First-principles data

Within r2SCAN, AgBi2ScS5 (space group Cmc21) is found to have an electron band mass of 0.32 m_e.

TiSHI (space group R3m, #160) was studied in r2SCAN+D3(BJ), where its electron band mass equals 1.28 m_e.

Within r2SCAN+U+rVV10, MnCs4SbCl12 (space group P4/mmm, #123) is found to have an electron band mass of 1.60 m_e.

Within r2SCAN, U3RhCs2O12 (space group R-3m, #166) is found to have an electron band mass of 16.00 m_e.

Zn2CdMgSeS3 (space group Cm, #8) was studied in r2SCAN, where its electron band mass equals 0.20 m_e.

Within r2SCAN+rVV10, EuK6Br8 (space group Fm-3m, #225) is found to have an electron band mass of 0.40 m_e.

Within PBEsol, TlICl6 (space group R-3m) is found to have an electron band mass of 0.55 m_e.

Within PBEsol, pseudobrookite-type TiAl2O5 is found to have an electron band mass of 2.44 m_e.

SrZrO3 (space group Pnma) was studied in r2SCAN, where its electron band mass equals 0.70 m_e.

Mg2Cd5Te7 (space group R3m) was studied in SCAN+rVV10, where its electron band mass equals 0.10 m_e.

Within HSE06, Al2Cu2Se2TeS (space group P1, #1) is found to have an electron band mass of 0.21 m_e.

RuRhCaO6 (space group P-31c, #163) was studied in r2SCAN, where its electron band mass equals 2.20 m_e.

SmKF4 (space group Pnma, #62) was studied in r2SCAN, where its electron band mass equals 0.76 m_e.

VTlCl4 (space group I41/amd, #141) was studied in r2SCAN+U+rVV10, where its electron band mass equals 8.30 m_e.

Within LDA, Cd2HgBeS4 (space group R3m, #160) is found to have an electron band mass of 0.11 m_e.

Ca3NBr3 (space group P21/m, #11) was studied in r2SCAN+rVV10, where its electron band mass equals 0.72 m_e.

Ag2CuLiCl4 (space group I-42m, #121) was studied in SOGGA, where its electron band mass equals 0.33 m_e.

PbSr4Se5 (space group I4/m, #87) was studied in r2SCAN, where its electron band mass equals 0.26 m_e.

GaSr2O3Cl (space group P4/nmm, #129) was studied in r2SCAN, where its electron band mass equals 0.43 m_e.

Zr3Ge3N8 (space group R-3m, #166) was studied in PBEsol, where its electron band mass equals 0.54 m_e.

MoK2F6 (space group P-3m1, #164) was studied in r2SCAN+U, where its electron band mass equals 10.00 m_e.

Within PBEsol, FeAgClBr3 (space group P1, #1) (remark: doubtful) is found to have an electron band mass of 4.69 m_e.

Within r2SCAN+U, PtCoY2O6 (space group P21/c, #14) is found to have an electron band mass of 2.50 m_e.

Within PBEsol, ScInTeS5 (space group P1) is found to have an electron band mass of 1.16 m_e.